| formula | space group | functional | ΔE_f [eV per atom] |
|---|---|---|---|
| Ca2HgO3 | P-3m1 | SevenNet-0+D3(BJ) (machine-learned potential) | -2.19 |
| Cu2ZnGeSe4 | Aem2 | PET-MAD-S 1.6 (machine-learned potential) | -0.44 |